DFT results

Formula; Space group; Functional; Remark; Result
Ce1 Na1 Se2; #166; DFT (PBE); -; magnetic moment 1.0 μB per formula unit
LaZn2P2; P-3m1; r2SCAN+rVV10; -; magnetic moment per formula unit 0.00 μB
Ge2 Ir3 Rh1 Si2; #6; r2SCAN meta-GGA; -; total magnetic moment 0.00 μB per formula unit
Sc1 Zr2; #63; r2SCAN meta-GGA; -; net moment per formula unit 0.00 μB
Br2 Cs2 I2 Mg1; #139; r2SCAN+rVV10; -; magnetic moment 0.00 μB/formula unit
MnRhAs; P-62m; r2SCAN+rVV10; -; net moment per formula unit 0.00 μB
Li1 Rh1 Sn4; #140; r2SCAN+rVV10; -; net magnetic moment 0.00 μB per formula unit
B5 Na3 O10 Sr1; #2; r2SCAN+rVV10; -; total spin moment per formula unit 0.00 μB
Cu8 Mn1; #139; r2SCAN meta-GGA; -; net moment 0.00 μB per formula unit
Br4 K2 Mn1; #139; DFT-LDA; not the ground state; magnetic moment 5.00 μB per formula unit
half-Heusler ZrPdSn; -; HSE06 hybrid DFT; -; magnetic moment per formula unit 0.00 μB
Al3 Ce1 Ni2; #191; optB86b-vdW; -; magnetic moment 0.00 μB/formula unit
Ti3O4F4; P-4m2; r2SCAN+rVV10; -; total spin moment 0.00 μB per formula unit
CoRh2Pd12; C2/m; DFT (PBEsol); "doubtful: it relaxed to a cell whose proportions differ from the given one's by over 8%; another spin order may be lower"; magnetic moment per formula unit 5.48 μB
MgMnIr2; R-3m; AM05; -; net magnetic moment 0.00 μB/formula unit
Pd3Se; Cmcm; r2SCAN meta-GGA; -; total spin moment 0.00 μB per formula unit
Ge1 Hf1 Te4; #31; rev-vdW-DF2; -; magnetic moment per formula unit 0.00 μB
ZnCr2ZrSe6; P-3m1; r2SCAN+rVV10; the magnetic order is undecided; magnetic moment per formula unit 6.0 μB
La3YO6; C2/m; r2SCAN meta-GGA; -; magnetic moment per formula unit 0.00 μB
NaGdOs3Si3; P4/nmm; r2SCAN meta-GGA; the magnetic order is undecided; total magnetic moment per formula unit 0.00 μB
CuGaMoO5; P4/nmm; r2SCAN meta-GGA; -; total spin moment 0.00 μB per formula unit
Cu3Au-type MnPt₃; -; r2SCAN+rVV10; -; total magnetic moment per formula unit 4.62 μB
Sb2 Te3; #12; r2SCAN+rVV10; -; magnetic moment 0.00 μB per formula unit
Ag2 Be1 Si1 Te4; #82; HSE06+D3; -; net magnetic moment 0.00 μB per formula unit
Ca1 Lu2 O4; #227; r2SCANh; -; magnetic moment 0.00 μB/formula unit
Magnéli phase W₁₀O₂₉; -; BEEF-vdW; -; magnetic moment per formula unit 0.00 μB
Co1 Fe8 Pt2 Rh1; #12; mBEEF; another spin order may be lower; magnetic moment 27.45 μB per formula unit
La3Th2N4H; Immm; r2SCAN meta-GGA; -; magnetic moment per formula unit 0.00 μB
MgCoF5; C2/c; r2SCAN+U; -; total magnetic moment 0.00 μB per formula unit
Co1 Ni1 Pd1 Pt1; #47; DFT (PBEsol); another spin order may be lower; net moment per formula unit 3.54 μB
Bi1 Ge16 O48 Rh1 Sn6; #1; r2SCANh; -; net moment 0.00 μB/formula unit
Al2 Cr1; #62; r2SCAN meta-GGA; -; net moment per formula unit 0.00 μB